When V2Pd3Pt (space group Pmm2) is calculated with r2SCAN with spin–orbit coupling, the Pt orbital magnetic moment (spin quantization axis along c) is 0.013 Bohr magnetons.

We ran r2SCAN with spin–orbit coupling on Ga3CoCa2 (space group P63/mmc, #194) and found that its Co orbital magnetic moment (spin quantization axis along c) is 0.091 Bohr magnetons and its orbital moment μL of Co with magnetisation parallel to [120] is 0.083 Bohr magnetons.

When AuCo2Hf3 (space group P4/mmm, #123) is calculated with r2SCAN with spin–orbit coupling, the Co orbital magnetic moment (spin quantization axis along c) is 0.073 Bohr magnetons and the Co orbital moment for magnetization along the a axis is 0.072 Bohr magnetons.

We ran r2SCAN with spin–orbit coupling on MgVIr2 (space group P4/mmm) and found that its V orbital magnetic moment (spin quantization axis along c) is 0.062 Bohr magnetons and its V orbital moment for magnetization along the a axis is 0.020 Bohr magnetons.

When ScFeRu2C (space group P4/mmm) is calculated with r2SCAN with spin–orbit coupling, the Fe orbital moment for magnetization along the a axis is 0.032 Bohr magnetons.

When ScCoIr (space group Imma) is calculated with r2SCAN with spin–orbit coupling, the Co orbital magnetic moment (spin quantization axis along c) is 0.088 Bohr magnetons.

When CuNiFe (space group P4/nmm, #129) is calculated with r2SCAN with spin–orbit coupling, the Ni orbital magnetic moment (spin quantization axis along c) is 0.033 Bohr magnetons and the Ni orbital moment for magnetization along the a axis is 0.040 Bohr magnetons.

When RhNi2Co5 (space group Pmmn, #59) is calculated with r2SCAN with spin–orbit coupling, the Ni orbital moment for magnetization along the a axis is 0.041 Bohr magnetons and the Ni orbital magnetic moment (spin quantization axis along c) is 0.040 Bohr magnetons.